When NiCuIn (P3m1) is calculated with PET-OMat-S (machine-learned potential), the unit cell volume (3 atoms) is 46.41 Å³.

We ran hybrid DFT (HSE06) on UCoGa₅ (P4/mmm) and found that its unit cell volume is 116.4 Å³ and its number of formula units Z is 1.

When K₂SiH₇ (R3̄m) is calculated with DFT (PBE), the conventional cell volume (hexagonal axes, 60 atoms) is 751.8 Å³.

We ran DFT (r2SCAN) on Ni₂BeAl (P4/mmm) and found that its unit cell volume is 41.04 Å³ and its number of formula units Z is 1.

When LaMnSbO₆ (P312) is calculated with r2SCAN+U, the unit cell volume is 119.1 Å³ and the number of formula units Z is 1.

When MgZnO₂ (Cm) is calculated with DFT (PBEsol), the cell volume is 189.6 Å³ and the number of atoms in the cell is 16.

When RbNaCd2Sb2 (P-3m1) is calculated with r2SCAN+rVV10, the cell volume (6 atoms) is 182.6 Å³.

We ran SevenNet-0 (machine-learned potential) on VCr₂MoN₄ (Pmm2) and found that its unit cell volume is 73.02 Å³, its number of atoms in the cell is 8 and its volume per atom is 9.127 Å³.

When Ca₂CrN₃ (P1̄) is calculated with DFT (r2SCAN), the volume of the conventional unit cell (Z = 2) is 162.8 Å³.

When Al₆N₃As₂P (Cm) is calculated with DFT (PBEsol), the cell volume is 365.8 Å³, the number of atoms in the cell is 24 and the volume per atom is 15.24 Å³.

We ran DFT (r2SCAN) on CoNi₂OsIr₄Pt₂ (P4/mmm) and found that its unit cell volume (Z = 1) is 134.7 Å³.

We ran DFT (PBEsol) on LiFeNO₄ (Pnma) (remark: not the ground state) and found that its unit cell volume (28 atoms) is 253.3 Å³.

We ran DFT (PBE) on GeSb₂S₂Te₂ (Imm2) and found that its cell volume V is 405.3 Å³, its number of atoms in the cell is 14 and its volume per atom is 28.95 Å³.

We ran r2SCAN+rVV10 on CO₂-I and found that its conventional cell volume (12 atoms) is 161.2 Å³ and its volume per atom is 13.43 Å³.

When BeSiN₂ (Pca2₁) is calculated with PET-OMAD-S (machine-learned potential), the cell volume V (Z = 4) is 135.8 Å³ and the volume per atom is 8.490 Å³.

When Ba₂CrOsO₆ (P6̄m2) is calculated with r2SCAN+U, the cell volume V is 270.4 Å³ and the number of formula units Z is 2.

We ran hybrid DFT (HSE06) on HfVZrCrN₄ (Pmm2) and found that its volume of the conventional unit cell (Z = 1) is 84.82 Å³.

When Ta₃As (I4̄) is calculated with DFT (PBEsol), the volume of the unit cell is 539.0 Å³ and the number of atoms in the cell is 32.

We ran DFT (LDA) on ScAl₃N₄ (P3m1) and found that its conventional cell volume is 88.81 Å³ and its number of formula units Z is 1.

When Ni5Be4P (P4/m) is calculated with DFT (r2SCAN), the unit-cell volume (Z = 1) is 91.70 Å³.

We ran DFT (r2SCAN) on Cs₂H₂SSe (P1̄) and found that its volume of the conventional unit cell is 393.3 Å³ and its number of formula units Z is 2.

We ran DFT (r2SCAN) on Ni₂Ga₃ (P3m1) and found that its unit cell volume (Z = 4) is 270.4 Å³ and its volume per atom is 13.52 Å³.

When CdMn₂O₄ (Imma) is calculated with r2SCAN+rVV10, the cell volume (28 atoms) is 325.3 Å³ and the volume per atom is 11.62 Å³.

We ran r2SCAN+rVV10 on V₁₁Cr (Cmmm) and found that its volume of the unit cell (Z = 2) is 311.3 Å³.